Simulation summary

With r2SCAN+rVV10, we obtain for In$_6$SbAs$_2$P$_3$ (P31m, #157) a volume of the unit cell (12 atoms) of 332.9 Å³ and a volume per atom of 27.74 Å³.
With r2SCAN meta-GGA, we obtain for LaB$_3$O$_6$ (C2, #5) a unit cell volume of 204.4 Å³, a number of formula units Z of 2 and a volume per atom of 10.22 Å³.
Calculations on Zr2Si3C5 (R3m) with MACE-MPA-0 (machine-learned potential) yield a unit cell volume (hexagonal axes, Z = 3) of 385.8 Å³ and a volume per atom of 12.86 Å³.
Calculations on La4CoPd (P2/m) with MACE-MPA-0 (machine-learned potential) yield a unit-cell volume (6 atoms) of 190.5 Å³ and a volume per atom of 31.74 Å³.
With DFT (PBEsol), we obtain for Ti$_5$Te$_2$Se$_2$ (C2/m, #12) a unit cell volume (18 atoms) of 340.4 Å³.
With EAM (force field), we obtain for Co$_4$PdNi$_3$ (C2/m, #12) a conventional cell volume (Z = 2) of 186.0 Å³.
With AM05, we obtain for rutile SnO2 (P42/mnm) a unit cell volume of 73.41 Å³ and a number of formula units Z of 2.
Calculations on MgIn$_3$Ga$_2$O$_8$ (Imm2, #44) with MACE-MPA-0 (machine-learned potential) yield a unit cell volume of 353.6 Å³ and a number of atoms in the cell of 28.
Calculations on Fe$_3$InSn$_2$ (Cmmm, #65) with HSE06 hybrid DFT (remark: not the ground state) yield a unit cell volume (12 atoms) of 231.4 Å³.
Calculations on Hf$_3$AlB$_4$ (Pmmm, #47) with r2SCAN meta-GGA yield a conventional cell volume (8 atoms) of 95.12 Å³ and a volume per atom of 11.89 Å³.
Calculations on Zr2TiRh2In3 (Amm2) with r2SCAN meta-GGA yield a unit-cell volume of 308.3 Å³ and a number of formula units Z of 2.
Calculations on zinc blende GaSb with r2SCAN meta-GGA yield a volume of the unit cell (8 atoms) of 230.8 Å³ and a volume per atom of 28.85 Å³.